First-principles data

* cubic rubidium cadmium fluoride (space group Pm-3m): HSE06@PBE calculated band-gap energy 5.1 eV
* CaHfPt2Sb2 (space group P-4m2): HSE06 hybrid DFT calculated band-gap energy 0.9 eV
* B2NaO6Sb (space group R-3): HSE06 hybrid DFT calculated band-gap energy 5.7 eV
* CuMnSi2Th (space group P42/mmc): r2SCAN meta-GGA calculated band-gap energy 0.0 eV
* monoclinic BaBiO3 (space group C2/m): HSE06 hybrid DFT calculated band-gap energy 0.7 eV
* Al4GdGe2Ru (space group R-3m): r2SCAN meta-GGA calculated band-gap energy 0.0 eV
* LiNdTi2O6 (space group R3): r2SCAN meta-GGA (remark: 4f levels left out) calculated band-gap energy 3.2 eV
* Ba3Tb2O5Cl2 (space group I4/mmm): HSE06 hybrid DFT (remark: 4f levels left out) calculated band-gap energy 4.9 eV